DFT results

DFT-r2SCAN predicts that orthorhombic manganese boride Mn3B4 (space group #71) has a volume of the unit cell (14 atoms) of 114.1 Å³ and a volume per atom of 8.148 Å³.